{"formula": "monoclinic AmK3O4", "sg": "P2/c", "xc": "r²SCAN", "fully spin-polarised energy range at the top of the valence band [eV]": 1.05, "opposite-spin CBM relative to the overall CBM [eV]": 2.22}
{"formula": "SrCaCrF7", "sg": "Pnma", "xc": "r2SCAN+U", "fully spin-polarised energy range at the top of the valence band [eV]": 2.04, "opposite-spin CBM relative to the overall CBM [eV]": 0.86}
{"formula": "orthorhombic CrS2H", "sg": "Pnma", "xc": "r²SCAN", "fully spin-polarised energy range at the top of the valence band [eV]": 0.43, "opposite-spin CBM relative to the overall CBM [eV]": 0.53}
{"formula": "trigonal CeSrNaBr6", "sg": "P-31c", "xc": "r2SCAN+U", "fully spin-polarised energy range at the top of the valence band [eV]": 1.26, "opposite-spin CBM relative to the overall CBM [eV]": 0.86}
{"formula": "triclinic C12H18Mn3N4O18", "sg": "P-1", "xc": "r2SCAN+U+rVV10", "fully spin-polarised energy range at the top of the valence band [eV]": 0.30, "opposite-spin CBM relative to the overall CBM [eV]": 0.01}
{"formula": "cubic MoLiFr2F6", "sg": "Fm-3m", "xc": "r2SCAN+U", "fully spin-polarised energy range at the top of the valence band [eV]": 2.47, "opposite-spin CBM relative to the overall CBM [eV]": 0.07}
{"formula": "Fr3MnBr5", "sg": "I4/mcm", "xc": "r2SCAN+U+rVV10", "fully spin-polarised energy range at the top of the valence band [eV]": 0.06, "opposite-spin CBM relative to the overall CBM [eV]": 0.29}
{"formula": "trigonal CuKRbF6", "sg": "P312", "xc": "r²SCAN", "fully spin-polarised energy range at the top of the valence band [eV]": 0.61, "opposite-spin CBM relative to the overall CBM [eV]": 0.55}
{"formula": "orthorhombic TiAmCdSbO7", "sg": "Imma", "xc": "r²SCAN", "fully spin-polarised energy range at the top of the valence band [eV]": 2.59, "opposite-spin CBM relative to the overall CBM [eV]": 0.27}
{"formula": "monoclinic PaIn3Br7", "sg": "Cm", "xc": "r2SCAN+rVV10", "fully spin-polarised energy range at the top of the valence band [eV]": 0.85, "opposite-spin CBM relative to the overall CBM [eV]": 0.53}
{"formula": "rhombohedral Cr2NiSrO8", "sg": "R-3", "xc": "r2SCAN+U", "fully spin-polarised energy range at the top of the valence band [eV]": 0.39, "opposite-spin CBM relative to the overall CBM [eV]": 0.02}
{"formula": "tetragonal NpRbCs2F8", "sg": "I-4m2", "xc": "r2SCAN+U", "fully spin-polarised energy range at the top of the valence band [eV]": 1.04, "opposite-spin CBM relative to the overall CBM [eV]": 1.31}
{"formula": "Cs2KAmCl6", "sg": "Fm-3m", "xc": "r2SCAN+rVV10", "fully spin-polarised energy range at the top of the valence band [eV]": 1.81, "opposite-spin CBM relative to the overall CBM [eV]": 2.56}
{"formula": "Mg3Co2O7", "sg": "Cmc21", "xc": "r2SCAN+U", "fully spin-polarised energy range at the top of the valence band [eV]": 0.10, "opposite-spin CBM relative to the overall CBM [eV]": 0.82}
{"formula": "monoclinic MnNaRb2O4", "sg": "P21/m", "xc": "r2SCAN+U", "fully spin-polarised energy range at the top of the valence band [eV]": 1.15, "opposite-spin CBM relative to the overall CBM [eV]": 0.77}
{"formula": "Mn5Sn(PO4)6", "sg": "P1", "xc": "r2SCAN+U", "fully spin-polarised energy range at the top of the valence band [eV]": 0.55, "opposite-spin CBM relative to the overall CBM [eV]": 0.45}